Simulation summary

| formula | space group | functional | mean plasma frequency [eV] |
|---|---|---|---|
| Cd3In | No. 221 | r2SCAN+rVV10, from the Fermi surface | 9.67 |
| NSSc2 | No. 166 | r2SCAN, from the Fermi surface | 4.32 |
| Bi3SbSn6 | No. 160 | r2SCAN+rVV10, from the Fermi surface | 7.08 |
| Cd2Na2Te5Tl3 | No. 12 | r2SCAN+rVV10, from the Fermi surface | 1.79 |